First-principles data

ordered Ta0.5Nb0.5C (P-3m1, no. 164) by LDA -> minimum optical phonon frequency ω_min at the Γ point (imaginary modes negative) 79.76 cm⁻¹
intermetallic Pt2ZrAl(110) slab (Fm-3m, no. 225) by r2SCAN -> surface formation energy 1.34 J/m2
lead sulfide (PbS) (P63/mmc, no. 194) by r2SCAN -> crystallographic density D_x 7.34 g cm⁻³, ΔE vs. competing phases 67 meV atom⁻¹; vs experiment: PbS (Fm-3m): density 7.596 g/cm³ (300 K)
Mn5CCl6 (F-43m) by r²SCAN+U -> enthalpy of formation -1.00 eV atom⁻¹
YBi3O6 (Pmn21) by r²SCAN, of the electrons alone, at long wavelengths -> refractive index (RI) 2.300, birefringence magnitude 0.058
cadmium indium aluminum telluride (CdInAlTe4) (Pc, no. 7) by r2SCAN -> volume per atom 35.0 Å3/atom
magnesium indium telluride (MgIn2Te3) (Immm, no. 71) by r²SCAN+rVV10 -> magnetic moment per atom 0.00 Bohr magnetons per atom
SnSe, doped with 10^18.35 cm⁻³ Na, grown at 490 °C with anion share 1 by VASP (PBEsol with hybrid band edges) -> log10 of the free hole concentration p in cm⁻³ 19.01, log10 of the compensating charge density in cm⁻³ 13.93, log₁₀(solubility/cm⁻³) 20.03, supersaturation in energy terms -0.423 eV